First-principles data

According to r2SCAN+rVV10 with HSE06 band edges, H vacancy in AgC3N2H6S (P-1) (site 2i at 0.4 0.34 0.5, in equilibrium with the phases into which the crystal would decompose) (remark: further charges may be stable) has a formation energy with Fermi level in mid gap of 1.47 eV.

According to r2SCAN+rVV10 shifted to the HSE06 gap, KPtH2Cl8 (#2) has a refractive index at long wavelengths of 2.09, an electronic permittivity of 4.38, a birefringence at long wavelengths of 0.339, a birefringence at 589 nm of 0.722 and an onset of direct absorption at 1 per μm of 1.62 eV.

According to AFQMC on cohesion (against r2SCAN+rVV10), AlHS (#58) has a correction by AFQMC to the cohesive energy of -0.03 eV per atom.

According to r2SCAN + spin-orbit coupling, electron transport in MgSnAsP (#24) has a Seebeck coefficient at 900 K (doping 1e+18 per cm³) of -479 μV/K, a Seebeck coefficient at 900 K (doping 1e+19 per cm³) of -302 μV/K, a Seebeck coefficient at 900 K (doping 1e+20 per cm³) of -210 μV/K and a Seebeck coefficient at 900 K (doping 1e+21 per cm³) of -138 μV/K.